Calculated properties

Pb4SeBr6 (Imm2) | r2SCAN+rVV10 | dE_g/dP 24.0 meV/GPa | calculated V(dE_g/dV) -0.70 eV | calculated volume deformation potential of the minimum direct band gap -0.77 eV | bulk modulus of elasticity 29.2 GPa
Ti3Fe2Cu intermetallic (No. 123) | DFT-r2SCAN | reflectance dip wavelength 440 nm | R_min at the reflectivity dip 47 %